When TiRuIrPt (Pmmm, No. 47) is calculated with GGA-PBEsol, the volume of the unit cell is 56.54 Å³ and the number of atoms in the cell is 4.
We ran MACE-MPA-0+D3(BJ) (machine-learned potential) on KLaTi2O6 (Amm2) (remark: doubtful) and found that its volume of the unit cell is 239.4 Å³ and its number of atoms in the cell is 20.
We ran r²SCAN on RbCO (Fmmm, No. 69) and found that its volume of the unit cell is 444.0 Å³ and its number of formula units Z is 8.
We ran r2SCAN+rVV10 on Pt₃Ge₂Te (Pnma, No. 62) and found that its volume of the unit cell (Z = 4) is 451.2 Å³.
When LiCH₃O₃ (Pna2₁, No. 33) is calculated with r2SCAN+D4, the volume of the unit cell (Z = 4) is 296.9 Å³.
We ran AM05 on CsSnGaF₆ (P1, No. 1) and found that its volume of the unit cell (9 atoms) is 172.1 Å³.
When GdCu₃O₃ (Pccn, No. 56) is calculated with r²SCAN, the volume of the unit cell is 388.9 Å³ and the number of atoms in the cell is 28.
When Hg₂As₃Br (C2/c, No. 15) is calculated with GGA-PBEsol, the volume of the unit cell (Z = 4) is 602.8 Å³.
When Th₃IrH₄O₄ (Amm2, No. 38) is calculated with r2SCAN+rVV10, the volume of the unit cell is 286.3 Å³, the number of atoms in the cell is 24 and the volume per atom is 11.93 Å³.
When 3C-Ag is calculated with GGA-PBE, the volume of the unit cell (4 atoms) is 71.27 Å³ and the volume per atom is 17.82 Å³.
When SmB₃O₆ (C2/c, No. 15) is calculated with GGA-PBEsol, the volume of the unit cell is 407.2 Å³ and the number of formula units Z is 4.
We ran PBE+D3(BJ) on FeSbS₄ (Cm, No. 8) and found that its volume of the unit cell is 228.1 Å³ and its number of formula units Z is 2.
We ran GGA-PBEsol on AuAlSe₂ (I-42d, No. 122) and found that its volume of the unit cell is 381.6 Å³, its number of formula units Z is 4 and its volume per atom is 23.85 Å³.
When NbRu2Be (Fm-3m) is calculated with r²SCAN, the volume of the unit cell (Z = 4) is 216.2 Å³.
When Li₃RhH₄ (Cmcm, No. 63) is calculated with r²SCAN, the volume of the unit cell is 292.8 Å³ and the number of atoms in the cell is 32.
We ran DFT-LDA on cubic SrZrO₃ and found that its volume of the unit cell (5 atoms) is 69.03 Å³ and its volume per atom is 13.81 Å³.
When inverse spinel Zn₂SnO₄ (Imma, No. 74) is calculated with PET-OMAD-S (machine-learned potential), the volume of the unit cell (28 atoms) is 325.0 Å³.
When Al₆TaV₃O₁₆ (P-1, No. 2) is calculated with HSE, the volume of the unit cell (Z = 1) is 278.7 Å³ and the volume per atom is 10.72 Å³.
When W2Al (P63/mmc) is calculated with TPSS, the volume of the unit cell (Z = 2) is 92.55 Å³ and the volume per atom is 15.42 Å³.
When Li₂CoSnO₄ (P2/m, No. 10) is calculated with r2SCAN+U, the volume of the unit cell (8 atoms) is 79.44 Å³ and the volume per atom is 9.930 Å³.
We ran r²SCAN on Co₃Pd₄ (C2/m, No. 12) and found that its volume of the unit cell (Z = 2) is 189.3 Å³.
We ran Stillinger-Weber (force field) on HgZnSSe (P3m1) and found that its volume of the unit cell (4 atoms) is 96.04 Å³.
When IrSnTe₄ (P-1, No. 2) is calculated with r²SCAN, the volume of the unit cell (Z = 1) is 171.7 Å³.
We ran PET-MAD-S 1.6 (machine-learned potential) on Pt₂GeSi (Pmc2₁, No. 26) and found that its volume of the unit cell is 126.5 Å³ and its number of formula units Z is 2.